Calculated properties

Compound	Symmetry	Functional	net magnetization [μ_B/atom]
CuTiSbS4	Pmn21	r2SCAN+rVV10	0.00